1. ScIrCuSi₂ [I-4m2]: DFT-r2SCAN unscreened plasma energy of free electrons 4.50 eV, least unscreened plasma energy over polarisations 3.99 eV, lowest plasmon 18.27 eV, plasmonic quality −ε1/ε2 at 633 nm 0.06, sunlight absorbed by an opaque piece 41 %, daylight through a 10 nm film 30 %
2. La5ScZn6 [Immm]: DFT-r2SCAN unscreened plasma energy of free electrons 3.02 eV, least unscreened plasma energy over polarisations 2.85 eV, lowest plasmon 11.94 eV, plasmonic quality −ε1/ε2 at 633 nm 0.16, sunlight absorbed by an opaque piece 38 %, daylight through a 10 nm film 22 %
3. BaNi₅Ga₃ [Cmcm]: DFT-r2SCAN unscreened plasma energy of free electrons 2.84 eV, least unscreened plasma energy over polarisations 2.32 eV, lowest plasmon 12.29 eV, plasmonic quality −ε1/ε2 at 633 nm 0.45, sunlight absorbed by an opaque piece 38 %, daylight through a 10 nm film 30 %
4. TaAl₂₈ [I-43m]: DFT-r2SCAN unscreened plasma energy of free electrons 4.79 eV, lowest plasmon 16.23 eV, plasmonic quality −ε1/ε2 at 633 nm 1.6, sunlight absorbed by an opaque piece 13 %, daylight through a 10 nm film 7 %, mean interband ε2 from 800 to 2500 nm 157
5. germanium monosulfide (GeS) [Amm2]: r2SCAN+rVV10 unscreened plasma energy of free electrons 1.38 eV, least unscreened plasma energy over polarisations 1.27 eV, interband onset 1.49 eV, sunlight absorbed by an opaque piece 62 %, daylight through a 10 nm film 31 %, width of hyperbolic range 0.00 eV
6. BaCaAu2 [P63/mmc]: DFT-r2SCAN unscreened plasma energy of free electrons 3.31 eV, least unscreened plasma energy over polarisations 2.84 eV, lowest plasmon 6.96 eV, plasmonic quality −ε1/ε2 at 633 nm 0.73, sunlight absorbed by an opaque piece 44 %, daylight through a 10 nm film 49 %
7. HfNb₂Mo₃ [P4/mmm]: DFT-r2SCAN unscreened plasma energy of free electrons 6.92 eV, least unscreened plasma energy over polarisations 5.91 eV, lowest plasmon 10.77 eV, plasmonic quality −ε1/ε2 at 633 nm 0.21, sunlight absorbed by an opaque piece 32 %, daylight through a 10 nm film 24 %
8. Ca₂Zn₃ [Immm]: DFT-r2SCAN unscreened plasma energy of free electrons 4.91 eV, least unscreened plasma energy over polarisations 4.15 eV, lowest plasmon 2.93 eV, width of clear window above plasmon 0.00 eV, plasmonic quality −ε1/ε2 at 633 nm 1.1, sunlight absorbed by an opaque piece 31 %